Calculations on SiO2(101) [I-42d] on an InF3(0001) substrate with r2SCAN+rVV10 with HSE06 band edges yield an E_v(SiO2) - E_v(InF3) of 2.40 eV and an E_c(SiO2) - E_c(InF3) of 3.79 eV. Calculations on orthorhombic CClN (Pmmn) (at 3 GPa) with PET-OMAD-S+D3(BJ) (machine-learned potential) yield a minimum optical phonon frequency ω_min at the Γ point (imaginary modes negative) of 99.43 1/cm. With PET-OMat-S (machine-learned potential), we obtain for the (100) tetragonal ScPd7As2 surface (I4/mmm) (8.0 Å film) a specific surface energy of 1.16 J m⁻². Calculations on Au2Ga2Sn (P63/mmc) with r2SCAN yield an enthalpy of formation of -0.20 eV per atom.